At the mBEEF level, VAlF<sub>5</sub> in Immm shows a magnetic moment of 3.00 μB per formula unit. At the DFT-r2SCAN level, LiSr<sub>7</sub>Ir<sub>16</sub>O<sub>48</sub> in P31m shows a total spin moment of 10.98 μB per formula unit. At the DFT-r2SCAN level, TiCrN<sub>2</sub> in P-3m1 (remark: another spin order may be lower) shows a magnetic moment of 2.63 μB/formula unit. According to DFT-r2SCAN, Zr<sub>2</sub>Mn<sub>2</sub>FeAl in Cmcm has a magnetic moment of 0.00 μB per formula unit. At the r2SCAN+rVV10 level, Hg<sub>4</sub>TeSe<sub>3</sub> in Pmn2<sub>1</sub> shows a total magnetic moment of 0.00 μB per formula unit. At the r2SCAN+rVV10 level, Na<sub>2</sub>CuAs in Cmcm shows a total magnetic moment of 0.00 μB/formula unit. According to DFT-PBEsol, Pr<sub>3</sub>Ni<sub>6</sub>Si<sub>2</sub> in Im-3m (remark: 4f moments left out) has a total magnetic moment of 0.00 μB per formula unit. According to DFT-r2SCAN, La<sub>2</sub>Ni<sub>9</sub>Sb in Cmmm (remark: the magnetic order is undecided) has a magnetic moment of 1.08 μB per formula unit. According to DFT-r2SCAN, Mg2Zn5Ge4TeO18 in P3 has a magnetic moment of 0.00 μB/formula unit. According to DFT-r2SCAN, La<sub>3</sub>N<sub>2</sub>Se in P-3m1 has a magnetic moment of 0.00 μB per formula unit. At the DFT-r2SCAN level, Li6MnO5 in I4mm (remark: another spin order may be lower) shows a net moment of 3.0 μB/formula unit. According to HSE06+D3, Na<sub>4</sub>SrBi<sub>2</sub> in Fd-3m has a total magnetic moment of 0.00 μB per formula unit. According to HSE06+D3, K<sub>2</sub>P<sub>3</sub> in Fmmm has a total spin moment of 0.00 μB/formula unit. At the DFT-PBEsol level, Hf5Nb3 in Pmma shows a magnetic moment of 0.00 μB/formula unit. According to AM05, Pt<sub>4</sub>Ni<sub>4</sub>Ga in I4/mmm has a net magnetic moment of 1.49 μB/formula unit. According to DFT-r2SCAN, CaCr2Ga2O7 in C2/c (remark: another spin order may be lower) has a magnetic moment of 6.0 μB per formula unit. According to HSEsol, Ag<sub>7</sub>BeCdIn<sub>23</sub>As<sub>16</sub>Se<sub>16</sub> in P-42m has a total spin moment of 0.00 μB/formula unit. According to r2SCAN+U, FePdSbO<sub>6</sub> in P-31c has a magnetic moment per formula unit of 0.00 μB. According to DFT-PBE, Rb<sub>2</sub>GeSe<sub>3</sub> in C2/m has a total spin moment of 0.00 μB/formula unit. At the DFT-r2SCAN level, Sr4Mo3O10 in I4/mmm shows a total spin moment of 0.00 μB per formula unit. At the r2SCAN+rVV10 level, CsCuAl<sub>3</sub>Si in P4/nmm shows a net magnetic moment of 0.00 μB/formula unit. At the optB86b-vdW level, InSn<sub>2</sub>Br<sub>5</sub> in I4/mcm shows a net moment of 0.00 μB/formula unit. According to DFT-PBE, TiCo<sub>2</sub>Al in P4/mmm (remark: another spin order may be lower) has a total spin moment of 0.88 μB/formula unit. At the PBE+D3(BJ) level, MoVSe<sub>4</sub> in P-6m2 shows a net moment of 0.87 μB/formula unit. At the r2SCAN+U level, CdPuF<sub>5</sub> in C2/c shows a total magnetic moment of 5.00 μB/formula unit. According to r2SCAN+rVV10, Sc<sub>5</sub>Tl<sub>2</sub>B<sub>8</sub> in R-3m has a net moment per formula unit of 0.00 μB. According to DFT-PBEsol, EuO in Fm-3m has a net moment per formula unit of 6.9 μB. According to rev-vdW-DF2, Ta<sub>3</sub>Te<sub>2</sub> in I4/mmm has a magnetic moment of 0.00 μB/formula unit. According to r2SCAN+rVV10, LuO(SH) in C2/m has a net moment per formula unit of 0.00 μB. According to DFT-PBE, CoNiCu<sub>2</sub> in P4mm (remark: another spin order may be lower) has a net moment per formula unit of 2.05 μB. According to r2SCAN+rVV10, NiSe<sub>4</sub> in P2<sub>1</sub>/c has a net moment per formula unit of 0.4 μB. According to DFT-PBEsol, Hf<sub>2</sub>TiCrN<sub>4</sub> in P2/m (remark: another spin order may be lower) has a magnetic moment of 1.12 μB per formula unit.